Computed values

[PET-MAD-S 1.6+D3(BJ) (machine-learned potential)] Ra2SO in Imm2: unit cell volume (16 atoms) = 475.2 Å³